DFT results

Na2CdTiF8 in No. 65 by r²SCAN shifted to the HSE06 gap → refractive index na at 589 nm 1.52, refractive index at 589 nm for light polarized along b 1.47, n (E ∥ c, λ = 589 nm) 1.52
Y2Mg3UN6 in No. 12 by r²SCAN shifted to the HSE06 gap → refractive index n for 589 nm light polarised normal to (001) 2.60, refractive index at 589 nm for light polarized along b 2.73, refractive index na at 589 nm 2.74
BaCdP2O7 in No. 2 by r²SCAN shifted to the HSE06 gap → refractive index at 589 nm approximately along c* 1.70, n (λ = 589 nm, E at 37° to b) 1.70, 589 nm refractive index along an indicatrix axis inclined at 40° to a 1.71
Na3Sr2SbO6 in C2/m by r²SCAN shifted to the HSE06 gap → refractive index at 589 nm approximately along c* 1.75, 589 nm refractive index along an indicatrix axis inclined at 5° to a 1.78, refractive index at 589 nm for light polarized along b 1.79
CrTi2F9 in No. 5 by r²SCAN+U shifted to the HSE06 gap → refractive index at 589 nm for light polarized along b 1.55, RI at 589 nm (42° from the c axis) 1.55, 589 nm refractive index along an indicatrix axis inclined at 42° to a 1.60
Na2NiRh2Se6 in No. 12 by r²SCAN shifted to the HSE06 gap → refractive index at 589 nm for light polarized along b 2.98, refractive index at 589 nm approximately along c* 2.65, 589 nm refractive index along an indicatrix axis inclined at 4° to a 3.56
Os2As3P in No. 6 by r²SCAN shifted to the HSE06 gap → refractive index at 589 nm for light polarized along b 4.29, refractive index at 589 nm approximately along c* 4.76, 589 nm refractive index along an indicatrix axis inclined at 6° to a 4.75
C13H9N5O5Zn in No. 15 by r²SCAN+rVV10 shifted to the HSE06 gap → RI at 589 nm (27° from the c axis) 1.57, refractive index at 589 nm for light polarized along b 1.99, 589 nm refractive index along an indicatrix axis inclined at 23° to a 2.07
RbAuBr2Cl in No. 139 by r²SCAN+rVV10 shifted to the HSE06 gap → RI at 589 nm (polarization ⊥ c) 1.01, n (E ∥ c, λ = 589 nm) 2.18
C4H14I6N2Pb in No. 14 by r²SCAN shifted to the HSE06 gap with spin–orbit coupling → RI at 589 nm (28° from the c axis) 2.21, refractive index at 589 nm for light polarized along b 2.26, 589 nm refractive index along an indicatrix axis inclined at 20° to a 2.36
C4H12Co2N2O8P2 in No. 2 by r²SCAN+U+rVV10 shifted to the HSE06 gap → n (λ = 589 nm, E at 30° to b) 1.64, RI at 589 nm (46° from the c axis) 1.66, 589 nm refractive index along an indicatrix axis inclined at 18° to a 1.67
Tl2YGaBr6 in R3 by r²SCAN+rVV10 shifted to the HSE06 gap → RI at 589 nm (polarization ⊥ c) 2.17, n (E ∥ c, λ = 589 nm) 2.09
BaCdSbI in No. 166 by r²SCAN+rVV10 shifted to the HSE06 gap → RI at 589 nm (polarization ⊥ c) 3.32, n (E ∥ c, λ = 589 nm) 3.04
FeON in No. 139 by r²SCAN shifted to the HSE06 gap → RI at 589 nm (polarization ⊥ c) 2.12, n (E ∥ c, λ = 589 nm) 8.66
Ba2MnNbO6 in No. 139 by r²SCAN+U shifted to the HSE06 gap → RI at 589 nm (polarization ⊥ c) 2.30, n (E ∥ c, λ = 589 nm) 2.15
SrTiGeO5 in No. 15 by r²SCAN shifted to the HSE06 gap → 589 nm index of refraction with vibration direction approximately normal to (100) 1.96, refractive index at 589 nm for light polarized along b 1.98, RI at 589 nm (3° from the c axis) 2.16